Simulation summary

compound; space group; method; unit cell volume (4 atoms) [Å³]; volume per atom [Å³]
tetragonal InAu₂Al; P4/mmm, no. 123; SCAN+rVV10; 71.09; 17.77